C4H7N3Se2 (space group No. 14) by HSE06+D3 (remark: doubtful: the cells may differ in a second way, such as a distortion that only some of them made, so their differences needn't come from the stated change) => unit cell volume 758.8 Å³, number of formula units Z 4, volume per atom 11.86 Å³
Cl6 Fr2 V1 (space group No. 139) by r2SCAN+U+rVV10 => volume of the conventional unit cell (18 atoms) 542.9 Å³
Pd7 V1 (space group No. 225) by DFT (r2SCAN) => volume of the conventional unit cell 474.6 Å³, number of formula units Z 4
Fe2 Ge1 Zr1 (space group No. 225) by DFT (r2SCAN) => unit cell volume 212.7 Å³, number of formula units Z 4
Fe2 Nb1 Si1 (space group No. 225) by DFT (r2SCAN) => volume of the conventional unit cell (16 atoms) 195.7 Å³, volume per atom 12.23 Å³
Co7 Cu5 (space group No. 156) by PET-OMat-S (machine-learned potential) => conventional cell volume (Z = 1) 134.8 Å³
rock-salt GeS (space group Fm-3m) by DFT (LDA) => unit cell volume (8 atoms) 148.0 Å³
Ag3 Ga1 (space group No. 221) by DFT (PBEsol) => cell volume (Z = 1) 65.57 Å³, volume per atom 16.39 Å³